Computed values

Calculations on amorphous FeZrTaSi (atomic ratio Fe:Zr:Ta:Si = 59:17:9:15) with r²SCAN (remark: a learned potential made the glass; some cells are partly ordered; this method failed its lab check) yield a κ$_{L}$(300 K) of 0.60 W/m·K.